r2SCAN+rVV10 with HSE06 band edges predicts that Ge on the Mg site in MgCdGe2As4 [I-4] has a spectral width of the emission at T = 300 K (h⁺ capture, initial q = +1) of 0.26 eV.
r2SCAN+rVV10 predicts that C14H14IMnO6 [P21] has an energy above the hull (EAH) of 298 meV/atom, a cohesive energy Ec of 4.83 eV atom⁻¹, a density of 1.98 g cm⁻³ and a ΔEf with SOC of -0.310 eV atom⁻¹.